Formula & Space group & Theory & Remark & Result \\
\hline
K3TbGe3O8(OH)2 & Pnma, orthorhombic & r²SCAN & 4f levels left out & energy above the hull (EAH) 0.0 meV atom⁻¹; ρ_calc 3.86 g cm⁻³ \\
K2TlVTe4 (potassium thallium vanadium telluride) & I-42m, tetragonal & r²SCAN+rVV10 & - & energy above the hull (EAH) 47 meV atom⁻¹; atomization energy per atom 3.10 eV atom⁻¹; ρ_calc 4.96 g cm⁻³; formation energy with SOC -0.694 eV atom⁻¹ \\
Ca2(C2O4)Cl2·2H2O & C2/m, monoclinic & r²SCAN & - & energy above the hull (EAH) 2 meV atom⁻¹; atomization energy per atom 4.83 eV atom⁻¹; ρ_calc 2.43 g cm⁻³ \\
C12H18Cl4N4Zn & P-1, triclinic & r²SCAN+rVV10 & - & energy above the hull (EAH) 135 meV atom⁻¹; atomization energy per atom 4.45 eV atom⁻¹; ρ_calc 1.65 g cm⁻³ \\